First-principles data

optB88-vdW run on Rh2Hf2AsP (space group P-4m2) finished: unit cell volume = 109.4 Å³, number of formula units Z = 1
PET-OMat-S (machine-learned potential) run on Pt2Li (space group Fd-3m) finished: unit cell volume = 410.9 Å³, number of formula units Z = 8
PBEsol run on NiPtRhOs (space group Pmmm) finished: unit cell volume (Z = 1) = 53.13 Å³
r²SCAN+SOC run on Ag3CuIn2 (space group Pm) finished: unit cell volume = 107.4 Å³, number of formula units Z = 1, volume per atom = 17.90 Å³